Calculated properties

Q: What does DFT (PBEsol) give for tetragonal SnHg<sub>2</sub>MgTe<sub>4</sub> (space group I-4)?
A: The electron effective mass is 0.29 m0.

Task: estimate the r²SCAN+rVV10 result for orthorhombic C<sub>8</sub>H<sub>6</sub>N<sub>2</sub> (space group P2<sub>1</sub>2<sub>1</sub>2<sub>1</sub>).
Answer: electron effective mass 12.00 m0

Q: What does r2SCAN meta-GGA give for tetragonal PrSF (space group P4/nmm)?
A: The electron effective mass is 0.40 m0.

Task: estimate the TM result for A-type yttrium oxide (space group P-3m1) (-3.6% uniaxial strain along [1-100], other dimensions held).
Answer: electron effective mass 0.80 m0

Task: estimate the r2SCAN meta-GGA result for tetragonal LiKSO<sub>4</sub> (space group I-4).
Answer: electron effective mass 0.62 m0

Q: What does r2SCAN meta-GGA give for antipolar orthorhombic zirconia?
A: The electron effective mass is 1.43 m0.

Q: What does r²SCAN+rVV10 give for Cs2Y2NpS6 (space group C2/m)?
A: The electron effective mass is 6.20 m0.

Q: What does r2SCAN meta-GGA give for cubic strontium zinc tungstate (space group Fm-3m)?
A: The electron effective mass is 1.80 m0.

Q: What does r2SCAN meta-GGA give for rhombohedral PbBi<sub>2</sub>HfO<sub>6</sub> (space group R3)?
A: The electron effective mass is 0.84 m0.

Task: estimate the HSE06 hybrid DFT result for monoclinic RbAlP (space group C2/m) (+1.6% uniaxial strain along [010]).
Answer: electron effective mass 0.45 m0

Task: estimate the r2SCAN meta-GGA result for AgCdHgAlS4 (space group Ama2).
Answer: electron effective mass 0.19 m0

Task: estimate the HSE06 hybrid DFT result for tetragonal In<sub>4</sub>AlSb<sub>5</sub> (space group I-4m2).
Answer: electron effective mass 0.04 m0